Computed values

Yb₄SiSe₃ [Fmmm, No. 69] | PET-OMat-S (machine-learned potential) | volume of the unit cell (32 atoms): 731.1 Å³
cubic Li₃Bi [Fm3̄m, No. 225] | r2SCAN | volume of the unit cell (Z = 4): 299.0 Å³
Hf₂Ta₃C₅ [R3̄m, No. 166] | optB88-vdW | volume of the unit cell (hexagonal axes): 352.0 Å³ | number of atoms in the cell: 30
CaPb₂Te₃ [Immm, No. 71] | LDA | volume of the unit cell (Z = 2): 380.0 Å³ | volume per atom: 31.67 Å³